crystal  space group  system  theory  remark  result
trigonal Li2ThAs2  P-3m1  -  HSE06 hybrid DFT  -  bulk modulus B_0 56 GPa
monoclinic Ba5YSe6  C2/m  -  r²SCAN+rVV10  metallic, and in good metals electrons carry most of the heat  B/G 1.72; compressional wave velocity 3.96 km s⁻¹; shear wave velocity 2.27 km s⁻¹; average sound velocity 2.52 km s⁻¹; Debye temperature 233 K; glass limit of κ_lat 0.46 W/m-K
trigonal BaMnMoO6  P312  -  r²SCAN+U  -  convex hull distance ΔE_hull 80 meV/atom; mass density 4.93 g/cm3
triclinic Co(VO)2(PO4)2·4H2O  P-1  -  r²SCAN+U shifted to the HSE06 gap  -  589 nm refractive index along an indicatrix axis inclined at 44° to a 1.66; refractive index at 589 nm in a direction 44° from the b axis 1.66; n(589 nm, E ⊥ ab) 1.85
Li2PbGeS4  I-42m  +1.2% uniaxial strain along [001]  r2SCAN meta-GGA  without LO-TO splitting  highest Γ-point phonon frequency 390 cm⁻¹
monoclinic La3RuI3  P21/m  -  r²SCAN+SOC  The undoped crystal's own electrons and holes change the coefficient by 10 μV/K or more up to 10²⁰ per cm³ at 300 K, up to 10²⁰ at 600 K and up to 10²¹ at 900 K, and the second set's often at heavier doping and lower temperature too. Those values hang on the overlap, and on giving electrons and holes the same relaxation time. r2SCAN can close a real gap. HSE06 gives these bands a gap of 0.14 eV  300 K thermoelectric power (TEP) without doping 7 uV/K; 600 K thermoelectric power (TEP) without doping 19 uV/K; 900 K thermoelectric power (TEP) without doping 27 uV/K
In2SnTeO8  Cmmm  at 300 K  r2SCAN meta-GGA  -  frequency ω at which the normalized cumulative κ_L of 100 nm grains reaches 50% 114 cm⁻¹; frequency ω at which the normalized cumulative κ_L of 100 nm grains reaches 90% 242 cm⁻¹
Fm-3m Co2MnSn(111) on P63/mmc C(0001)  -  -  r²SCAN+rVV10  -  work of separation 1.22 J/m^2; minimum distance across the interface d_min 2.19 Å; work function difference (Co2MnSn minus C) -0.26 eV
orthorhombic Na2B29  Imm2  -  r2SCAN meta-GGA  -  B 2p electron count per atom (filled states) 2.3; normalized first moment of the occupied B 2p projected density of states about E_F -4.51 eV
Cd3Hg2S2Te3  Cm  -  r2SCAN meta-GGA  -  volume 31.2 Å³/atom
tetragonal Ti2PdAu  P4/mmm  -  r2SCAN meta-GGA  -  density of states at the Fermi level 0.78 per eV per atom
Pm-3m PrCd(110) on Fm-3m Mg2Ge(110)  -  -  r²SCAN+rVV10  this method failed a lab check: work of separation  work of separation 1.54 J/m^2